First-principles data

At the HSE06 hybrid DFT level, GaNbO4 [C2/m] (+4.5% biaxial strain in the (010) plane) shows a lowest optical-branch frequency at the BZ center (negative for an imaginary mode) of 97.42 1/cm. At the DFT (PBEsol) level, Li2PdO3 [C2/m, No. 12] shows a lowest optical-branch frequency at the BZ center (negative for an imaginary mode) of 180.2 1/cm, a mean high-frequency relative permittivity of 6.569 and a static refractive index n(0) averaged over directions of 2.563. At the r2SCAN meta-GGA level, Ga5P4Sb [I-4m2] (remark: doubtful) shows a lowest optical-branch frequency at the BZ center (negative for an imaginary mode) of 57.90 1/cm. At the DFT-LDA level, ZnAsS3 [C2/m] shows a lowest optical-branch frequency at the BZ center (negative for an imaginary mode) of 24.95 1/cm. At the DFT (PBEsol) level, Ag2HgSiS2Se2 [Fmm2, No. 42] shows a lowest optical-branch frequency at the BZ center (negative for an imaginary mode) of 14.21 1/cm. According to PET-MAD-S 1.6+D3(BJ) (machine-learned potential), C2Cl4S2 [P2_1/c, No. 14] has a lowest optical-branch frequency at the BZ center (negative for an imaginary mode) of 27.25 1/cm. At the DFT (PBEsol) level, Cd3Zn2S4Te [R3m, No. 160] shows a lowest optical-branch frequency at the BZ center (negative for an imaginary mode) of 28.02 1/cm. At the r2SCAN meta-GGA level, TaV2SiC4 [P3m1] (-1% biaxial strain in the (10-10) plane) shows a lowest optical-branch frequency at the BZ center (negative for an imaginary mode) of 78.76 1/cm.